DFT results

monoclinic ScRhAu$_4$ (space group C2/m, No. 12)
functional: r2SCAN
bare Drude plasma energy: 4.08 eV
lowest of the three principal unscreened plasma energies: 3.89 eV
solar-weighted absorptance of an optically thick sample: 41 %
visible transmittance T$_{vis}$ at a film thickness of 10 nm: 24 %
spectral extent of optical hyperbolicity: 0.00 eV
mean imaginary part of the interband dielectric function from 800 to 2500 nm: 43

hexagonal BaAg$_3$Ga$_2$ (space group P6/mmm, No. 191)
functional: r2SCAN
bare Drude plasma energy: 5.25 eV
lowest of the three principal unscreened plasma energies: 4.24 eV
energy of the lowest-lying plasmon: 9.47 eV
−ε′/ε″ (633 nm): 0.89
solar-weighted absorptance of an optically thick sample: 29 %
visible transmittance T$_{vis}$ at a film thickness of 10 nm: 30 %

Mg2Pd5ZnB2 (space group No. 127)
functional: r2SCAN
bare Drude plasma energy: 4.30 eV
lowest of the three principal unscreened plasma energies: 3.69 eV
energy of the lowest-lying plasmon: 14.10 eV
−ε′/ε″ (633 nm): 0.85
solar-weighted absorptance of an optically thick sample: 35 %
visible transmittance T$_{vis}$ at a film thickness of 10 nm: 37 %

orthorhombic BaCuAs$_2$ (space group Fmm2, No. 42)
functional: r2SCAN
bare Drude plasma energy: 3.04 eV
lowest of the three principal unscreened plasma energies: 1.07 eV
energy of the lowest-lying plasmon: 12.73 eV
solar-weighted absorptance of an optically thick sample: 60 %
spectral extent of optical hyperbolicity: 0.40 eV

monoclinic NiAgZn$_4$ (space group C2/m, No. 12)
functional: r2SCAN
bare Drude plasma energy: 7.10 eV
lowest of the three principal unscreened plasma energies: 6.55 eV
energy of the lowest-lying plasmon: 11.96 eV
−ε′/ε″ (633 nm): 0.27
solar-weighted absorptance of an optically thick sample: 30 %
visible transmittance T$_{vis}$ at a film thickness of 10 nm: 23 %

Y2GaSe (space group R-3m)
functional: r2SCAN
bare Drude plasma energy: 3.60 eV
lowest of the three principal unscreened plasma energies: 2.56 eV
energy of the lowest-lying plasmon: 15.05 eV
interband absorption onset energy: 0.36 eV
−ε′/ε″ (633 nm): 0.19
solar-weighted absorptance of an optically thick sample: 52 %

VMoRuPt (space group Pmmm)
functional: r2SCAN
bare Drude plasma energy: 6.81 eV
lowest of the three principal unscreened plasma energies: 6.56 eV
energy of the lowest-lying plasmon: 12.83 eV
−ε′/ε″ (633 nm): 0.06
solar-weighted absorptance of an optically thick sample: 33 %
visible transmittance T$_{vis}$ at a film thickness of 10 nm: 11 %

Ni9Ga2Ge (space group P4/mmm)
functional: r2SCAN
bare Drude plasma energy: 2.87 eV
lowest of the three principal unscreened plasma energies: 2.66 eV
energy of the lowest-lying plasmon: 18.14 eV
−ε′/ε″ (633 nm): 0.50
solar-weighted absorptance of an optically thick sample: 32 %
visible transmittance T$_{vis}$ at a film thickness of 10 nm: 18 %

tetragonal CaSc$_4$Ag$_5$ (space group P4/mmm, No. 123)
functional: r2SCAN
bare Drude plasma energy: 4.39 eV
lowest of the three principal unscreened plasma energies: 3.36 eV
energy of the lowest-lying plasmon: 11.00 eV
−ε′/ε″ (633 nm): 0.46
solar-weighted absorptance of an optically thick sample: 39 %
visible transmittance T$_{vis}$ at a film thickness of 10 nm: 51 %

orthorhombic Ag$_3$Zn$_2$Ga (space group Cmcm, No. 63)
functional: r2SCAN
bare Drude plasma energy: 6.13 eV
lowest of the three principal unscreened plasma energies: 5.99 eV
energy of the lowest-lying plasmon: 10.12 eV
−ε′/ε″ (633 nm): 1.2
solar-weighted absorptance of an optically thick sample: 20 %
visible transmittance T$_{vis}$ at a film thickness of 10 nm: 18 %

rhombohedral Y$_8$PdTe$_4$Se$_3$ (space group R$\bar{3}$m, No. 166)
functional: r²SCAN+rVV10
bare Drude plasma energy: 2.37 eV
energy of the lowest-lying plasmon: 15.85 eV
solar-weighted absorptance of an optically thick sample: 56 %
visible transmittance T$_{vis}$ at a film thickness of 10 nm: 59 %
spectral extent of optical hyperbolicity: 0.00 eV
mean imaginary part of the interband dielectric function from 800 to 2500 nm: 24

PuTc2Ge2C (space group P4/mmm)
functional: r2SCAN
bare Drude plasma energy: 2.79 eV
lowest of the three principal unscreened plasma energies: 2.45 eV
energy of the lowest-lying plasmon: 16.97 eV
solar-weighted absorptance of an optically thick sample: 46 %
visible transmittance T$_{vis}$ at a film thickness of 10 nm: 22 %
spectral extent of optical hyperbolicity: 0.00 eV

hexagonal Ni$_6$Sn$_2$P (space group P$\bar{6}$2m, No. 189)
functional: r2SCAN
bare Drude plasma energy: 3.73 eV
lowest of the three principal unscreened plasma energies: 3.63 eV
energy of the lowest-lying plasmon: 18.05 eV
−ε′/ε″ (633 nm): 0.20
solar-weighted absorptance of an optically thick sample: 41 %
visible transmittance T$_{vis}$ at a film thickness of 10 nm: 22 %

rhombohedral Ca$_2$Zn$_{12}$Al$_5$ (space group R$\bar{3}$m, No. 166)
functional: r2SCAN
bare Drude plasma energy: 4.37 eV
energy of the lowest-lying plasmon: 12.89 eV
−ε′/ε″ (633 nm): 0.50
solar-weighted absorptance of an optically thick sample: 27 %
visible transmittance T$_{vis}$ at a film thickness of 10 nm: 9 %
spectral extent of optical hyperbolicity: 0.00 eV

CaMgGa (space group P-62m)
functional: r2SCAN
bare Drude plasma energy: 4.12 eV
lowest of the three principal unscreened plasma energies: 3.31 eV
energy of the lowest-lying plasmon: 11.98 eV
−ε′/ε″ (633 nm): 0.34
solar-weighted absorptance of an optically thick sample: 37 %
visible transmittance T$_{vis}$ at a film thickness of 10 nm: 25 %

hexagonal Ti$_3$NbAl$_3$ (space group P6$_3$/m, No. 176)
functional: r2SCAN
bare Drude plasma energy: 1.99 eV
lowest of the three principal unscreened plasma energies: 1.87 eV
energy of the lowest-lying plasmon: 16.93 eV
solar-weighted absorptance of an optically thick sample: 43 %
visible transmittance T$_{vis}$ at a film thickness of 10 nm: 20 %
spectral extent of optical hyperbolicity: 0.00 eV